First-principles data

Formula & Symmetry & Case & expt. & Theory & Remark & Result \\
\hline
cubic BN & - & - & C11 = 820 GPa (cubic, 298 K), C12 = 190 GPa (cubic, 298 K), C44 = 480 GPa (cubic) & DFT-r2SCAN & - & second-order elastic constant C$_{11}$ 824 GPa; second-order elastic constant C$_{12}$ 177 GPa; second-order elastic constant C$_{44}$ 468 GPa \\
Hf$_{2}$IrGe$_{2}$ & C2/m & - & - & DFT-r2SCAN & - & average interband ε₂ between 800 and 2500 nm 26 \\
Nb$_{2}$Ni$_{2}$Zn & P4/mbm & - & - & DFT-r2SCAN & - & V$_{zz}$(Nb) 5.86 ×10²¹ V/m²; quadrupole asymmetry parameter for niobium 0.42; unsigned quadrupole coupling constant (QCC) of Nb 45.3 MHz; Nb NQR frequency ν$_{NQR}$ (highest line) 7.44 MHz; V$_{zz}$(Ni) 3.84 ×10²¹ V/m²; quadrupole asymmetry parameter for nickel 0.23 \\
TiTa8 & I4/mmm & - & - & DFT-r2SCAN & - & elastic shear modulus 52.0 GPa; Young's modulus 143 GPa; Poisson coefficient 0.37; calculated density 15.4 g/cm^3; bulk modulus −V(∂P/∂V) 186 GPa; universal anisotropy 0.27 \\
CaGa2SiO6 & C2/c & - & - & DFT-r2SCAN & - & V$_{zz}$(Ca) -3.92 ×10²¹ V/m²; quadrupole asymmetry parameter for calcium 0.83; unsigned quadrupole coupling constant (QCC) of Ca 3.86 MHz; Ca NQR frequency ν$_{NQR}$ (highest line) 0.767 MHz; V$_{zz}$(Ga) -9.32 ×10²¹ V/m²; quadrupole asymmetry parameter for gallium 0.71 \\
LiLa2AgO2Te2 & P-4m2 & - & - & EV93 & doubtful & m$_{e}$* 1.11 mₑ \\
Pnma PtSi(011) on a Pmc2$_{1}$ InGaN$_{2}$(110) [wurtzite (10-10)] substrate & - & - & - & r2SCAN+rVV10 & this method failed a lab check: work of separation & work per unit area to separate the interface into two free surfaces 3.11 J/m^2 \\
Ba$_{3}$Mg$_{2}$As$_{4}$ & C2/m & (100) surface plane, terminated by half a plane of Ba over Mg and, on the other side, terminated by half a plane of Ba over As & - & r2SCAN+rVV10 & - & mean surface energy γ 0.82 J/m^2; directionally averaged mean tensile surface stress f 0.2 N/m \\
B$_{4}$BiAsSb$_{2}$ & Amm2 & (001) biaxial strain, ε = +1.6% & - & DFT-r2SCAN & - & strong optical absorption onset E$_{onset}$ at 10 μm⁻¹ 2.521 eV; reflectivity at 589 nm 35.65 %; n at 589 nm 3.961; imaginary part of the refractive index at 589 nm 0.102; n at 193 nm 1.689; imaginary part of the refractive index at 193 nm 3.210 \\
TiSi$_{2}$O$_{6}$ & P-31m & - & - & DFT (LDA) & - & static ε$_{r}$ 24.4 \\
Ag$_{2}$B$_{2}$SeS$_{3}$ & C2 & silver–boron anti-site defect pair, charge: 0 & - & DFT-r2SCAN & ends as another defect, in which an exchanged atom lies far from the site that it was given & close anti-site pair energy 2.74 eV \\
RbScSnCl6 & P312 & - & - & r2SCAN+rVV10 & - & avg. Bader vol. (Rb) 28.9 Å3; avg. Bader vol. (Sc) 9.7 Å3; avg. Bader vol. (Sn) 22.4 Å3; avg. Bader vol. (Cl) 34.9 Å3 \\